First-principles data

SbAsS₃ (P2₁/c, No. 14), neutral S monovacancy, μ_S at the S-rich limit; r²SCAN+rVV10; E_f 1.08 eV
BaSrZn (P4/nmm, No. 129); r²SCAN; ρ(300 K) for 8 nm × 8 nm wire (r2SCAN, SOC-corrected where applicable) 49.1 uOhm cm; Drude momentum relaxation time of electrons at 300 K in r2SCAN, with any spin-orbit coupling correction included 10.9 fs; ρph(77 K) from Ziman's formula (r2SCAN, with any SOC correction) 9.43 uOhm cm; r²SCAN intraband plasma frequency with spin-orbit coupling correction, if any 3.26 eV; r2SCAN phonon-limited temperature coefficient of resistivity α at 300 K with any correction for spin-orbit coupling 0.340 % per K; ratio of the resistivity along the least conductive direction to that along the most conductive 1.76
ordered In₀.₅Al₀.₅P₀.₅Sb₀.₅ (R3m, No. 160); r²SCAN; unit-cell parameter a 4.254 Å; lattice parameter c 42.08 Å; volumetric mass density 4.448 g/cm3; average distance from each atom to its closest neighbor 2.582 Å
Cs₃Cd₂Br₅Cl₂ (I4/mmm, No. 139); HSE; calculated smallest direct gap 3.22 eV; bandgap calculated with spin–orbit coupling (SOC) 2.70 eV; calculated lowest direct energy gap with spin–orbit effects 3.03 eV
CoPt₄Cu₅ (P-1, No. 2); r²SCAN; formation energy from the elements -0.14 eV/atom
ferrous orthotitanate (C2/c, No. 15); r²SCAN+U; elastic stiffness constant C44 55.2 GPa; elastic stiffness constant C55 38.3 GPa; elastic stiffness constant C66 56.2 GPa; elastic stiffness constant C15 29.4 GPa; elastic stiffness constant C25 -9.2 GPa; elastic stiffness constant C35 0.5 GPa
Cs₂PtCl₂Br₂ (Pmm2, No. 25), -3% (001) biaxial strain, out-of-plane dimension fixed; GGA-PBEsol; ε(0) 5.0
Nb₃B₄ (Immm, No. 71); r²SCAN; vibrational free energy at 50 K 80 meV per atom; vibrational free energy at 100 K 80 meV per atom; vibrational free energy at 200 K 74 meV per atom; vibrational free energy at 298 K 63 meV per atom; vibrational free energy at 600 K -5 meV per atom; vibrational free energy at 1000 K -150 meV per atom
Y₂CuZn₃Ga₄ (P-4m2, No. 115); r²SCAN (remark: metallic, and in good metals electrons carry most of the heat); B/G 2.04; longitudinal wave velocity 4.70 km/s; transverse speed of sound 2.56 km/s; average elastic wave velocity vm 2.85 km/s; Debye temperature θD 326 K; κph,min 0.81 W m-1 K-1
AlBNP (Pmm2, No. 25), uniaxially strained by -1.2% along [001]; OFR2; average volume per atom 11.2 A^3/atom
Ni2FeCo (I-4m2); RPA@PBEsol (remark: doubtful: it includes the strain energy of another functional's geometry); formation energy from the elements -0.04 eV/atom
Rb₂Ca₃Br₈ (C2/m, No. 12); r²SCAN+rVV10; 4p orbital population per Rb atom (occupied states) 6.0; occupied Rb 4p band center relative to the valence band maximum -8.83 eV; 4p orbital population per Br atom (occupied states) 5.8; occupied Br 4p band center relative to the valence band maximum -0.95 eV
ScSH (P-6m2, No. 187), Y-for-Sc substitution, 1-in-8 replacement; r²SCAN; unit-cell parameter a 3.533 Å; lattice parameter c 3.557 Å; avg. dopant–NN distance (3 neighbors) 2.132 Å; change in average atomic volume 2.838 %
CsPt₂Se₃ (R-3m, No. 166); r²SCAN; κL along a at 300 K (BTE, r2SCAN) 3.03 W m-1 K-1; κ_lat,b (300 K, BTE, r2SCAN) 3.03 W m-1 K-1; κL along c at 300 K (r2SCAN-BTE) 0.44 W m-1 K-1; phonon MFP at 50% of cumulative κL at 300 K from the Boltzmann transport equation with r2SCAN 14.4 nm; isotropic average of the lattice thermal conductivity tensor at 300 K without isotopic disorder (phonon Boltzmann equation, r2SCAN meta-GGA) 2.24 W m-1 K-1; four-phonon (4ph) share of scattering among the phonons responsible for heat transport at 300 K from the Peierls–Boltzmann equation in r2SCAN 10.8 %
wurtzite-derived Mg₂SbN₃ (Cmc2₁, No. 36); r²SCAN; spontaneous polarization 105 μC/cm2; upper bound on the polarization switching barrier 57.7 meV per atom; polar double-well depth (upper bound) 48.4 meV per atom; intrinsic coercive field Ec (upper bound) 21.3 MV/cm; excess energy of the non-polar reference phase over the polar crystal 48.4 meV per atom
osmium disilicide (C2/m, No. 12); r²SCAN; bulk modulus B 219 GPa